HSE06+SOC predicts that Al0.1875Ga0.8125N/In0.25Al0.75N on GaN(10−10) (remark: this method failed a lab check: barrier for holes) has a VBO (Al₀.₁₈₇₅Ga₀.₈₁₂₅N − In₀.₂₅Al₀.₇₅N) of 0.180 eV.
DFT-r2SCAN predicts that PdY₄PS₂ (P2/m) has an imaginary part of the dielectric constant due to interband transitions at 0.5 eV of 43, an imaginary part of the dielectric constant due to interband transitions at 0.75 eV of 32, an imaginary part of the dielectric constant due to interband transitions at 1 eV of 21, an imaginary part of the dielectric constant due to interband transitions at 1.25 eV of 12, an imaginary part of the dielectric constant due to interband transitions at 1.5 eV of 7.9 and an imaginary part of the dielectric constant due to interband transitions at 2 eV of 6.5.
r2SCAN+U predicts that Li₃NiAsO₇C (P2₁/m) has an E_hull of 61 meV/atom and a mass per unit volume of 3.42 g/cc.
DFT-r2SCAN predicts that Co₂TiZr (Cmcm) has an electronic DOS at the Fermi energy of 0.54 per eV per atom.
DFT-r2SCAN gives Ti₂Sc (Cmcm) a partial DOS of Sc 3d states at EF per eV and Sc atom of 0.23 and a partial DOS of Ti 3d states at EF per eV and Ti atom of 0.48.
DFT-r2SCAN gives Na2MnIr2S6 (C2/m) an electron band mass of 2.60 m0.
DFT-r2SCAN predicts that CuCoLa₂Mg (P4/mmm) has a ΔEf of 0.07 eV/atom.
DFT-r2SCAN gives Ga2AlCrSe6 (C2/c) an effective mass of holes normal to the (100) plane of 0.37 m0, a hole effective mass along b of 1.8 m0 and a mh* (∥ c) of 3.4 m0.
DFT-PBEsol gives YLaO₂Te (I4mm) an elastic constant C13 of 43.71 GPa, an elastic constant C33 of 118.6 GPa, an elastic constant C44 of 18.66 GPa, a Poisson's ratio (Hill) of 0.303, a polycrystalline longitudinal sound velocity of 4.460 km s⁻¹ and a transverse wave speed cT in a polycrystalline solid of 2.370 km s⁻¹.
DFT (LDA) gives a neutral Sn-on-Ta antisite defect (SnTa) in SnTaSSe₃ (P3m1) (24-atom cell) a mean density of states in a window of roughly ±0.4 eV centred on EF of 0.239 states/eV per atom.
r2SCAN+rVV10 predicts that MnLaBa₂Te₅ (Cmc2₁) has a nearest-neighbour bond length d(Mn–Te) of 2.65 Å, a nearest-neighbour bond length d(La–Te) of 3.09 Å and a nearest-neighbour bond length d(Ba–Te) of 3.46 Å.
DFT-r2SCAN gives InIrLa₃ (P2₁/m) an elastic modulus c46 of 1.2 GPa.